Simulation summary

BaZr2O5 (C2/m), electrons by HSE06 + SOC -> peak τ-scaled power factor σS²/τ at room temperature 4.6 ×10¹⁰ W/(m K² s), peak τ-scaled power factor σS²/τ at 600 K 10 ×10¹⁰ W/(m K² s), peak τ-scaled power factor σS²/τ at 900 K 15 ×10¹⁰ W/(m K² s)
TiCoRuGe (F-43m) by r²SCAN -> wavelength of the dip in reflectivity 630 nm, R_min at the reflectivity dip 42 %
CuAg (P4/nmm, no. 129) by r²SCAN -> lattice constant a 2.864 Å, lattice constant c 14.03 Å, mass density 9.896 g/cc, mean nearest-neighbor separation 2.620 Å, shortest nearest-neighbor distance 2.461 Å [expt.: CuAg (amorphous): density = 9.75 g/cm³ (metallic glass)]
MoWS₂Se₂ (P3m1, no. 156) by PBEsol+DMFT -> highest long-lived on-site d-electron moment in the paramagnetic (PM) phase 0.000 μB, largest instantaneous d-shell magnetic moment 1.741 μB
MnNaRb₂O₄ (P2₁/m, no. 11), absolute temperature 300 K by r2SCAN+U -> median mean free path of heat carriers 3.2 nm, median v_g of heat-carrying phonons 2.0 km/s, thermal-conductivity-weighted median phonon lifetime 1.7 ps
scheelite-type CaMoO4 (I41/a), F on O's site by r2SCAN with HSE06 band edges (remark: further charges may be stable) -> number of unpaired spins in charge state +1 0.00, number of unpaired spins in charge state 0 1
AlScMgO₄ (P2/m, no. 10), element: O by r²SCAN -> energy to create one oxygen vacancy on a crystal facet 6.54 eV
Ca₅Sb₂Te₂ (Cmce, no. 64) by r2SCAN+rVV10 -> splitting of the top two valence bands 0.00 eV
ZrNbNi6 (P-6m2) by r²SCAN -> magnitude of the Nb quadrupole coupling constant 46.6 MHz, highest pure quadrupole resonance frequency of niobium 7.76 MHz
cubic LaSb (100)/B3 BeTe (100) stack by r2SCAN+rVV10 with HSE06 band edges (remark: this method failed a lab check: a barrier's change between two metals on one substrate) -> n-type barrier height 1.52 eV, p-type barrier height 0.86 eV
KN₂H₆Br (C2/c, no. 15) by r2SCAN+rVV10 -> monolayer electron affinity 1.18 eV, geometric thickness of one layer (without vdW radii) 5.57 Å, stacking period per layer in the parent crystal 6.81 Å, closest atomic contact between neighboring layers 2.39 Å
AuAg₂FrS₂ (C2/m, no. 12) by r2SCAN+rVV10 -> energy above the convex hull 5 meV/atom, mass density 6.66 g/cc, E_form (SOC) -0.489 eV/atom